Calculated properties

According to DFT (PBEsol), Sr2SnGe3(PO4)6 [Cm] has a unit cell volume of 882.0 Å³ and a number of formula units Z of 2.
According to r2SCAN+rVV10, monoclinic strontium antimonide (SrSb2) [P2_1/m] has a unit cell volume (Z = 2) of 191.6 Å³ and a volume per atom of 31.93 Å³.